r²SCAN+U predicts that CaMg$_{14}$MnO$_{16}$ (space group #47) has a manganese 3d occupation number per atom of 5.2, a centroid of the occupied Mn 3d PDOS (E$_{VBM}$ = 0) of -2.78 eV, an oxygen 2p occupation number per atom of 5.5 and a centroid of the occupied O 2p PDOS (E$_{VBM}$ = 0) of -4.25 eV.
r2SCAN gives La6NiGa2 (space group P-62m) a gallium 4s occupation number per atom of 1.2, a centroid of the occupied Ga 4s PDOS (E$_F$ = 0) of -5.76 eV, a gallium 4p occupation number per atom of 2.0 and a centroid of the occupied Ga 4p PDOS (E$_F$ = 0) of -1.23 eV.
r2SCAN gives Ag3OsBr2F6 (space group C2/m) a fluorine 2p occupation number per atom of 5.5 and a centroid of the occupied F 2p PDOS (E$_{VBM}$ = 0) of -5.13 eV.
r2SCAN predicts that Ti$_5$GaSb$_3$ (space group #193) has a titanium 3d occupation number per atom of 3.1, a centroid of the occupied Ti 3d PDOS (E$_F$ = 0) of -1.84 eV, a gallium 4s occupation number per atom of 1.2, a centroid of the occupied Ga 4s PDOS (E$_F$ = 0) of -7.02 eV, a gallium 4p occupation number per atom of 2.4 and a centroid of the occupied Ga 4p PDOS (E$_F$ = 0) of -3.42 eV.
r2SCAN predicts that Zr$_3$Pt$_2$AuAl$_3$ (space group #189) has an aluminum 3p occupation number per atom of 2.5 and a centroid of the occupied Al 3p PDOS (E$_F$ = 0) of -3.38 eV.
r2SCAN predicts that Y$_2$Ru$_3$Si$_5$ (space group #72) has an yttrium 4d occupation number per atom of 2.2, a centroid of the occupied Y 4d PDOS (E$_F$ = 0) of -2.92 eV, a ruthenium 4d occupation number per atom of 7.6, a centroid of the occupied Ru 4d PDOS (E$_F$ = 0) of -2.82 eV, a silicon 3p occupation number per atom of 2.7 and a centroid of the occupied Si 3p PDOS (E$_F$ = 0) of -3.93 eV.
r2SCAN gives InOF (space group P41212) a fluorine 2p occupation number per atom of 5.5 and a centroid of the occupied F 2p PDOS (E$_{VBM}$ = 0) of -3.99 eV.
r2SCAN predicts that Sc$_2$Zr$_2$CBi$_2$ (space group #139) has a scandium 3d occupation number per atom of 1.8, a centroid of the occupied Sc 3d PDOS (E$_F$ = 0) of -2.15 eV, a zirconium 4d occupation number per atom of 3.1, a centroid of the occupied Zr 4d PDOS (E$_F$ = 0) of -2.57 eV, a carbon 2p occupation number per atom of 3.3 and a centroid of the occupied C 2p PDOS (E$_F$ = 0) of -3.61 eV.
r²SCAN+U predicts that K2Cu3CoF12 (space group P-1) has a fluorine 2p occupation number per atom of 5.7 and a centroid of the occupied F 2p PDOS (E$_{VBM}$ = 0) of -3.00 eV.
r2SCAN gives Pt2RhGe (space group Fmmm) a platinum 5d occupation number per atom of 8.9, a centroid of the occupied Pt 5d PDOS (E$_F$ = 0) of -3.67 eV, a rhodium 4d occupation number per atom of 8.3, a centroid of the occupied Rh 4d PDOS (E$_F$ = 0) of -2.73 eV, a germanium 4s occupation number per atom of 1.4 and a centroid of the occupied Ge 4s PDOS (E$_F$ = 0) of -9.70 eV.
r2SCAN predicts that SrNiPdSi$_2$ (space group #119) has a nickel 3d occupation number per atom of 8.9, a centroid of the occupied Ni 3d PDOS (E$_F$ = 0) of -2.00 eV, a palladium 4d occupation number per atom of 9.3, a centroid of the occupied Pd 4d PDOS (E$_F$ = 0) of -4.13 eV, a silicon 3p occupation number per atom of 3.2 and a centroid of the occupied Si 3p PDOS (E$_F$ = 0) of -3.15 eV.
r²SCAN+rVV10 gives CsCuHgSe$_2$ (space group #67) a cesium 5p occupation number per atom of 6.0, a centroid of the occupied Cs 5p PDOS (E$_{VBM}$ = 0) of -8.62 eV, a copper 3d occupation number per atom of 9.8, a centroid of the occupied Cu 3d PDOS (E$_{VBM}$ = 0) of -1.44 eV, a mercury 5d occupation number per atom of 10 and a centroid of the occupied Hg 5d PDOS (E$_{VBM}$ = 0) of -6.69 eV.
r2SCAN gives Ba$_4$Cu$_3$Ag (space group #25) a barium 5p occupation number per atom of 6.0, a centroid of the occupied Ba 5p PDOS (E$_F$ = 0) of -14.40 eV, a copper 3d occupation number per atom of 9.9, a centroid of the occupied Cu 3d PDOS (E$_F$ = 0) of -2.81 eV, a silver 4d occupation number per atom of 9.9 and a centroid of the occupied Ag 4d PDOS (E$_F$ = 0) of -5.14 eV.
r²SCAN+rVV10 predicts that orthorhombic La3AgN (space group Cmcm) has a lanthanum 5d occupation number per atom of 2.0, a centroid of the occupied La 5d PDOS (E$_F$ = 0) of -1.61 eV, a lanthanum 4f occupation number per atom of 0.1, a centroid of the occupied La 4f PDOS (E$_F$ = 0) of -1.84 eV, a silver 4d occupation number per atom of 9.7 and a centroid of the occupied Ag 4d PDOS (E$_F$ = 0) of -5.05 eV.
r²SCAN+rVV10 predicts that SbH$_3$C$_2$O$_4$F$_6$ (space group #9) has a carbon 2p occupation number per atom of 1.9, a centroid of the occupied C 2p PDOS (E$_{VBM}$ = 0) of -6.74 eV, an oxygen 2p occupation number per atom of 4.6, a centroid of the occupied O 2p PDOS (E$_{VBM}$ = 0) of -4.13 eV, a fluorine 2p occupation number per atom of 5.6 and a centroid of the occupied F 2p PDOS (E$_{VBM}$ = 0) of -3.10 eV.
r2SCAN gives Y2Co3Sn5 (space group Cmc21) an yttrium 4d occupation number per atom of 2.3, a centroid of the occupied Y 4d PDOS (E$_F$ = 0) of -2.49 eV, a cobalt 3d occupation number per atom of 8.0, a centroid of the occupied Co 3d PDOS (E$_F$ = 0) of -1.40 eV, a tin 5s occupation number per atom of 1.4 and a centroid of the occupied Sn 5s PDOS (E$_F$ = 0) of -7.62 eV.